DFT results

compound  symmetry  system  method  volume in PBEsol [Å³ per atom]  formation energy in PBEsol [eV per atom]
Sr$_4$Ta$_2$O$_9$  P-3c1  compare: structure  PBEsol  15.02  -3.043